First-principles data

- orthorhombic Sm3Ru (Pnma, orthorhombic): DFT (r2SCAN) states at the Fermi level 0.79 per eV per atom
- InGeTe2 (R-3m), -0.5% uniaxial strain along [1-100]: PET-OMat-S (machine-learned potential) lowest optical phonon at the zone centre (negative if imaginary) 50.98 cm⁻¹
- monoclinic gallium sesquioxide, Ca_Ga: DFT (r2SCAN) transition level above valence band (+1/0) -0.67 eV, transition level above valence band (0/-1) 0.20 eV
- I41/amd ZrSiO4(110)/Fm-3m TiN(100) junction: r2SCAN+rVV10 (remark: this method missed its lab check) static permittivity of the film along the normal 12.5